Task: estimate the r2SCAN+U result for rhombohedral Ni₂FeSbO₆ (R3̄, No. 148).
Answer: formation enthalpy -1.46 eV/atom

Task: estimate the HSE result for ScSbSe2Te (R3m).
Answer: calculated smallest direct gap 1.049 eV

Q: What does r²SCAN give for hexagonal FeRu₄Os (P6̄m2, No. 187)?
A: The highest magnetic moment on any atom is 2.88 μ_B, the saturation magnetization is 0.00 T, the spin polarization ratio at the Fermi energy (absolute value) is 0.0 % and the energy by which FM order is favored over the best competing order is -118.9 meV per magnetic atom.

Q: What does SevenNet-0 (machine-learned potential) give for orthorhombic TiRuRhCo (Pmmm, No. 47)?
A: The Debye temperature ΘD from the average sound velocity is 296.2 K.